DFT results

GAM run on Co1 Cu4 In1 (F-43m) (remark: not the ground state; doubtful) finished: unit cell volume = 340.5 Å³, number of formula units Z = 4, volume per atom = 14.19 Å³
r2SCAN meta-GGA run on Co2 Sc1 Sn2 (Pmmn) finished: cell volume (Z = 2) = 176.1 Å³
r2SCAN meta-GGA run on Hg1 Y1 (Pm-3m) finished: unit-cell volume (2 atoms) = 51.09 Å³, volume per atom = 25.55 Å³
SOGGA run on Br4 Cl2 Ru1 Tl2 (C2/m) finished: unit cell volume = 475.5 Å³, number of atoms in the cell = 18
PET-MAD-S 1.6 (machine-learned potential) run on LN-type zinc tin trioxide finished: unit cell volume (hexagonal axes) = 337.9 Å³, number of formula units Z = 6, volume per atom = 11.26 Å³
r2SCAN meta-GGA run on lithium oxide bromide (P63/mmc) finished: conventional cell volume (10 atoms) = 157.7 Å³
GAM run on Pd4Zn2AgSn (P4/mmm) (remark: doubtful: it relaxed to a cell whose proportions differ from the given one's by over 8%) finished: volume of the conventional unit cell (Z = 1) = 132.0 Å³
r2SCAN meta-GGA run on Pd1 Pt1 Si4 (Fdd2) finished: unit cell volume (48 atoms) = 764.3 Å³